Formula  Symmetry  Case  Theory  Remark  Result  measured
Tm₂O₂S (thulium oxysulfide)  No. 164  -  r²SCAN  -  in-plane electron effective mass m*ab 0.62 m0; electron effective mass along the c axis 0.81 m0  -
pyrite-type GeN₂  -  point defect O(N), at the chemical potentials of the host's decomposition phases  r²SCAN with HSE06 band edges  -  defect formation energy at mid-gap 1.06 eV  -
Cu₂Ag₄Sc₂B  No. 139  -  DFT-LDA  doubtful: it includes the strain energy of another functional's geometry  enthalpy of formation 0.1 eV/atom  -
MnPo  No. 129  -  r²SCAN+rVV10  -  enthalpy of formation -0.3 eV/atom  -
Sr2ZnSbP  P21/m  -  r²SCAN+rVV10  -  B/G 1.79; longitudinal sound velocity 3.91 km/s; transverse sound velocity 2.22 km/s; average sound velocity 2.46 km/s; θD 237 K; minimum lattice thermal conductivity κ_min 0.48 W/(m·K)  -
VAgTeO₆  No. 163  conduction electrons  HSE06+SOC  -  thermopower S with 1e+18 carriers/cm³ at 300 K -540 uV/K; thermopower S with 1e+19 carriers/cm³ at 300 K -344 uV/K; thermopower S with 1e+20 carriers/cm³ at 300 K -165 uV/K; thermopower S with 1e+21 carriers/cm³ at 300 K -37 uV/K  -
TiNiCsOF₅  No. 74  -  r²SCAN+U  -  net magnetization 0.0 μB/atom  -
Be4SiC3N8  C2  -  RPA@r²SCAN  -  mixing enthalpy with respect to I-42d BeCN₂ and I-42d BeSiN₂ 74.22 meV/atom  -
Ir₂RhBa₄O₁₀  No. 36  -  r²SCAN  -  average net Bader charge per Ba atom 1.61 e; average net Bader charge per Rh atom 1.43 e; average net Bader charge per Ir atom 1.69 e; average net Bader charge per O atom -1.12 e  -
Mn₅C₃  No. 140  -  MACE-MPA-0 (machine-learned potential)  doubtful: it relaxed to a cell whose proportions differ from the given one's by over 8%  polycrystalline shear modulus in the Voigt-Reuss-Hill approximation 93.59 GPa; Hill Young's modulus EH 254.1 GPa; elastic stiffness coefficient c11 523.5 GPa; elastic stiffness coefficient c12 200.5 GPa; elastic stiffness coefficient c13 266.4 GPa; elastic stiffness coefficient c33 286.4 GPa  -
MnMgSi  No. 129  -  rVV10  without LO-TO splitting  ω_max(Γ) 361 cm⁻¹  -
Ti₁₂Bi₁₅CaO₄₈  No. 1  -  r²SCAN  -  magnetization 0.012 T  -
P-4m2 InGaAs2(001) [zincblende (100)] on I-42d MgSiAs2(001), fit 2  -  -  r²SCAN+rVV10  -  shortest cross-interface distance d_min 2.37 angstrom  -
corundum vanadium sesquioxide  -  biaxially strained by -3% in the (10-10) plane  GGA-PBEsol  -  lattice parameter c 13.80 angstrom; mass density 5.450 g/cm³; average distance from each atom to its closest neighbor 1.919 angstrom; minimum first-shell coordination distance d_min of O 1.918 angstrom; distance from O to its farthest first-shell neighbor 2.010 angstrom; perpendicular strain ε⊥ along the (10-10) normal 3.679 %  unstrained V2O3 (R-3c): density 4.98 g/cm³; unstrained V2O3 (corundum, R-3c): a = 4.952, c = 14.003 Å (single crystal, metallic phase)
Ca₂SiGeO₆  No. 225  -  GGA-PBEsol  -  cell volume per atom 10 Å³/atom  -
SrY2Ga6  P6/mmm  -  r²SCAN  -  ⟨ε2^inter⟩ (800–2500 nm) 17  -
Cu₂AgSbSe₄  No. 121  -  r²SCAN  -  net magnetization 0.0 μB/atom  -
AcNiF6  C2/m  -  r²SCAN+U  -  ΔE_hull 0.0 meV/atom; mass density 6.59 g/cm³; ΔEf with SOC -3.219 eV/atom  -
AlLiP₂Se₆  No. 163  -  HSE06+D3  -  computed band-gap energy 2.9 eV  -
VRh2  -  (100) film, about 10 Å thick, with Ni for the outermost Rh  r²SCAN  -  DOS near EF (about ±0.2 eV) 1.018 states/eV per atom  -
C₉H₉Cl₂N₃O₃S  No. 2  -  r²SCAN+rVV10 shifted to the HSE06 gap  -  direct-transition absorption onset at α = 1 × 10⁴ cm⁻¹ 5.03 eV; computed offset of the absorption onset above the band gap 0.03 eV; direct-transition absorption onset at α = 10 × 10⁴ cm⁻¹ 5.05 eV; direct-transition absorption coefficient α(589 nm) 0.00 per μm; maximum theoretical PV efficiency for a 0.5-micrometer-thick absorber (direct absorption only) 0.0 %  -
GaBeCuSe₃  No. 8  point defect Si(Ga), in the growth environment that most promotes this defect  r²SCAN with HSE06 band edges  further charges may be stable  defect formation energy at mid-gap 1.08 eV  -
Cu₂LaCa  No. 11  -  r²SCAN  -  C_abs/V of a small sphere in water (400–700 nm) 29 μm²/μm³; C_abs/V of a small sphere in water (700–1350 nm) 5.6 μm²/μm³  -
CaSrNBr  No. 160  -  HLE17  -  computed band-gap energy 2.7 eV  -